DFT results

hybrid DFT (HSE06) predicts that a Schottky vacancy pair in MgO (remark: not checked against measurements) has an unbound formation energy (fully charged constituents) of 6.71 eV. hybrid DFT (HSE06) predicts that F at an interstitial site in melt-quenched amorphous Al₂₅O₆₂.₅Si₁₂.₅ (mean over sites, Fermi level at the valence band's top, against F2 molecules) (remark: this method failed its lab check; a learned potential made the glass; HSE06 spreads holes too much in silica) has a formation energy of the defect with charge -1 of 0.13 eV.